First-principles data

r²SCAN run on Ti4RuGe [I422, No. 97] finished: magnetic moment = 0.00 μB/formula unit
GGA-PBE run on ReSTe [P-6m2, No. 187] finished: net magnetic moment = 0.20 μB/formula unit